Computed values

compound, symmetry, method, mean atomic volume [A^3/atom]
Au3 Ba2 Pb1, "Pmm2, #25", BLYP, 32.4